{"formula": "Sc2Pd4GeSi", "sg": "Amm2", "xc": "r²SCAN", "unit cell volume [Å³]": 259.7, "number of formula units Z": 2}